First-principles data

| Compound | Functional | Remark | Result |
|---|---|---|---|
| Sc3FeC4 on ZnO(0001) | r²SCAN with HSE06 band edges | this method failed its lab check | electron barrier 0.07 eV; hole barrier 2.43 eV |
| Si(110) covered by TaPt3 | r²SCAN with HSE06 band edges | this method failed its lab check | electron barrier 0.64 eV; hole barrier 0.48 eV |
| tetragonal YSi2(001)/Sb2Se3(100) interface | r²SCAN+rVV10 with HSE06 band edges | this method failed a lab check: a barrier's change between two metals on one substrate | electron barrier 0.68 eV; hole barrier 0.67 eV |
| TiSi2(111) [Fddd]/monoclinic HfO2(11-1) interface | r²SCAN+rVV10 with HSE06 band edges | this method failed a lab check: a barrier's change between two metals on one substrate | electron barrier 1.34 eV; hole barrier 4.33 eV |
| I4/mcm CuAl2(211) on Fm-3m LaN(100) | r²SCAN+rVV10 with HSE06 band edges | this method failed a lab check: a barrier's change between two metals on one substrate | electron barrier -0.436 eV; hole barrier 1.08 eV |
| PdCoO2(0001)/cubic ZrO2(111) interface | r²SCAN+rVV10 with HSE06 band edges | this method failed a lab check: a barrier's change between two metals on one substrate | electron barrier 1.89 eV; hole barrier 3.11 eV |
| ZnSe(110) covered by Ta | r²SCAN with HSE06 band edges | this method failed a lab check: a barrier's change between two contacts on one III–V crystal; this method failed a lab check: a barrier's change between two nitrides or other such compounds on Si or Ge | electron barrier 0.67 eV; hole barrier 1.62 eV |
| Bi(0001) on ZnO(11−20) | r²SCAN+rVV10 with HSE06 band edges | - | electron barrier 0.195 eV |
| amorphous Zr0.8Si0.2O2 on 4H-SiC | r²SCAN with hybrid band edges | a learned potential made the glass; this method failed a lab check: barrier for electrons | electron barrier 0.823 eV |
| K(110)/YF3(010) interface | r²SCAN+rVV10 with HSE06 band edges | this method failed a lab check: a barrier's change between two metals on one substrate | electron barrier 1.81 eV; hole barrier 8.50 eV |
| tetragonal YSi2(001)/MgRh2O4(100) interface | r²SCAN+rVV10 with HSE06 band edges | this method failed a lab check: a barrier's change between two metals on one substrate | electron barrier 2.05 eV; hole barrier 1.07 eV |
| Ru on GaP(001) | r²SCAN with HSE06 band edges | this method failed a lab check: a barrier's change between two contacts on one III–V crystal; this method failed a lab check: a barrier's change between two nitrides or other such compounds on Si or Ge | electron barrier 1.26 eV; hole barrier 0.97 eV |